{"formula": "PtGe₄", "sg": "Ccce, No. 68", "xc": "r²SCAN", "spectral width of the hyperbolic region [eV]": 0.00, "chroma in the L*a*b* color space": 3, "lightness in CIE L*a*b* colour space": 83, "redness (a*)": 2, "color coordinate b*": -2, "minimum plasma energy over polarizations [eV]": 2.56}
{"formula": "GeNbTe6", "sg": "C2/m", "xc": "r2SCAN+rVV10", "spectral width of the hyperbolic region [eV]": 0.00, "chroma in the L*a*b* color space": 3, "lightness in CIE L*a*b* colour space": 73.7, "redness (a*)": 0.00, "color coordinate b*": 3, "minimum plasma energy over polarizations [eV]": 1.05}
{"formula": "Sc4Bi3Se", "sg": "Cmmm", "xc": "r²SCAN", "spectral width of the hyperbolic region [eV]": 0.00, "chroma in the L*a*b* color space": 2, "lightness in CIE L*a*b* colour space": 71, "redness (a*)": 0.00, "color coordinate b*": -2, "minimum plasma energy over polarizations [eV]": 3.10}
{"formula": "perovskite CaRhO₃", "xc": "r²SCAN", "spectral width of the hyperbolic region [eV]": 0.00, "chroma in the L*a*b* color space": 12, "lightness in CIE L*a*b* colour space": 72, "redness (a*)": -7, "color coordinate b*": 10, "minimum plasma energy over polarizations [eV]": 1.58}
{"formula": "Y₂PdSb₂", "sg": "P4̄m2, No. 115", "xc": "r2SCAN+rVV10", "spectral width of the hyperbolic region [eV]": 0.00, "chroma in the L*a*b* color space": 1, "lightness in CIE L*a*b* colour space": 68.7, "redness (a*)": 0.00, "color coordinate b*": -1, "minimum plasma energy over polarizations [eV]": 2.01}